Computed values

* Zn$_2$Rh$_3$Ge$_2$ in R-3m: r2SCAN volume 14.7 Å³/atom
* YIrP in P213: r2SCAN mean Bader charge (Y) 1.78 e, mean Bader charge (Ir) -1.14 e, mean Bader charge (P) -0.63 e
* protactinium(IV) chloride in I4$_1$/amd, (101) surface, terminated by Cl over Cl and 2 Cl: r²SCAN+rVV10 moment within spheres of topmost atoms (Pa) 0.88 μB
* Sc2HfRh5B2 in P4/mbm: r2SCAN electrons per atom (filled shells, Sc 3d) 1.7, band centre from the Fermi level (filled shells, Sc 3d) -2.81 eV, electrons per atom (filled shells, Hf 5d) 2.9, band centre from the Fermi level (filled shells, Hf 5d) -3.16 eV, electrons per atom (filled shells, Rh 4d) 8.2, band centre from the Fermi level (filled shells, Rh 4d) -3.40 eV
* Ni$_2$IrHf$_5$ in Fmmm: r2SCAN lattice constant a 9.160 Å, lattice constant b 9.160 Å, lattice constant c 13.80 Å
* Mg$_9$LaSr$_2$ in R-3m: r2SCAN states at the Fermi level 0.67 per eV per atom
* chalcopyrite zinc tin nitride, nitrogen monovacancy, equilibrated with the crystal's decomposition phases: r²SCAN with HSE06 band edges formation energy with Fermi level in mid gap 0.25 eV
* NaAgCdSeS in P3m1, +3% uniaxial strain along [1-100]: CHGNet 0.3.0 (machine-learned potential) volume 23.8 Å³/atom